DFT results

Compound  Symmetry  Theory  Remark  Formation energy [eV per atom]
Hf2O2PbS4Sr  Imm2, #44  MACE-MPA-0 (machine-learned potential)  -  -1.98
K3Na3CuBr8 (potassium sodium copper bromide)  C2/m, #12  r²SCAN+U+rVV10  -  -1.56
NbTiMo2Si4 (niobium titanium molybdenum silicide)  Pm, #6  GGA-PBEsol  -  -0.54
FeAuO3  C2/m  r²SCAN+U  -  -0.86
AlCa2ClO3  P4/nmm, #129  HSE  -  -3.00
PtPd2NiGe2  P-4m2  vdW-DF-cx  -  -0.42
Ca-Lu-Au compound CaLu2Au3  P4/mmm, #123  PET-MAD-S 1.6 (machine-learned potential)  -  -0.88
ordered Mg0.25Cd0.75Se0.25S0.25Te0.5  Cm, #8  r²SCAN  -  -0.82
Ba-Tl-Pb compound BaTlPb2  P4/mmm, #123  r²SCAN  -  -0.41
Sb3O7F  Cmmm  r²SCAN  -  -1.49
ordered Cs0.25Na0.25K0.5I  P2/m, #10  MS-PBEl  -  -1.53
As2Ba2Ge  P2_1/c, #14  r²SCAN+rVV10  -  -1.11
NaAu2Cl3 (sodium gold chloride)  I4/mmm, #139  MS0  doubtful: it relaxed to a cell whose proportions differ from the given one's by over 8%  -0.47
ordered Pd2In0.5Ga2.5  Cm, #8  r²SCAN  doubtful: it includes the strain energy of another functional's geometry  -0.56
BaSr2Au4  Immm  r²SCAN  -  -0.83
Ni-Au-In compound NiAu5In4  C2/m, #12  r²SCAN  -  -0.20